- YPd2Al (space group P63/mmc): DFT (r2SCAN) bulk modulus B 113 GPa
- Sn3Se2S (space group Immm): r2SCAN+rVV10 nearest-neighbour bond length d(Sn–S) 2.90 Å, nearest-neighbour bond length d(Sn–Se) 2.96 Å